{"compound": "Sc₁₂ZrAl₃ (114)", "space_group": "P4/mmm", "method": "RPBE", "remark": "on (114), next to Sc and Zr", "RPBE energy of N₂ fragments coadsorbed on neighboring sites [eV]": -5.67}